AlFe₂B₂ MAB phase | LDA | net magnetic moment: 2.31 μB per formula unit
Ti₂I₃Cl₃ (Pm, #6) | r²SCAN+U+rVV10 | net magnetic moment: 0.00 μB per formula unit
CeBa₂O₄ (Pbam, #55) | r2SCAN | net magnetic moment: 0.00 μB per formula unit
KFeNp2S4 (Cmcm) | r2SCAN | net magnetic moment: 0.00 μB per formula unit
GaNi₂AgF₈ (Cmmm, #65) | r²SCAN+U | net magnetic moment: 0.00 μB per formula unit
Mn4B6O13 (I-43m) | r²SCAN+U | net magnetic moment: 0.00 μB per formula unit
BeCd₄S₅ (I4̄, #82) | r2SCAN | net magnetic moment: 0.00 μB per formula unit
ZrCu₂Ce₆O₁₆ (Fddd, #70) | r²SCAN+U | net magnetic moment: 0.00 μB per formula unit
hexagonal La₂O₃ (P3̄m1, #164) | r²SCAN+U | net magnetic moment: 0.00 μB per formula unit
Ba₅Sb₂O₂ (Amm2, #38) | r2SCAN | net magnetic moment: 0.00 μB per formula unit
TcZr₆ThPb₈O₂₄ (R3, #146) | r2SCAN (remark: the magnetic order is undecided) | net magnetic moment: 3.00 μB per formula unit
AuSr₂P (Fm3̄m, #225) | HSE06 | net magnetic moment: 0.00 μB per formula unit
NiTa2S2O4 (Cm) | r²SCAN+rVV10 (remark: another spin order may be lower) | net magnetic moment: 2.00 μB per formula unit
Ti5Sn2 (C2/m) | r2SCAN | net magnetic moment: 0.00 μB per formula unit
VNbN (P4/nmm, #129) | PBEsol | net magnetic moment: 0.00 μB per formula unit
U₂PN₂ (P3̄m1, #164) | TASK | net magnetic moment: 3.0 μB per formula unit
Ga₂RhV (P2₁, #4) | r2SCAN | net magnetic moment: 0.00 μB per formula unit
YCoC (P42/mmc) | PBEsol | net magnetic moment: 0.33 μB per formula unit
GaMn₂Ta (P4/mmm, #123) | r²SCAN+SOC | net magnetic moment: 3.40 μB per formula unit
PdV₂ (Fmmm, #69) | r2SCAN | net magnetic moment: 0.00 μB per formula unit
double perovskite SnMgLa₂O₆ | PBE0 | net magnetic moment: 0.00 μB per formula unit
BeZn₁₅O₁₆ (Cm, #8) | LDA | net magnetic moment: 0.00 μB per formula unit
AuLiSe (P4/nmm, #129) | r²SCAN+D4 | net magnetic moment: 0.00 μB per formula unit
SnMnSe₄ (P2/m, #10) | TASK (remark: other calculations of this phase find no net moment) | net magnetic moment: 3.00 μB per formula unit